{"formula": "tetragonal Ba4BiTe2I", "sg": "I4/mmm", "xc": "PET-MAD-S 1.6 (machine-learned potential)", "volume of the conventional unit cell [Å³]": 716.9, "number of atoms in the cell": 16, "volume per atom [Å³]": 44.81}
{"formula": "alpha-Zr", "sg": "P63/mmc", "xc": "DFT (r2SCAN)", "volume of the conventional unit cell [Å³]": 47.01, "number of atoms in the cell": 2}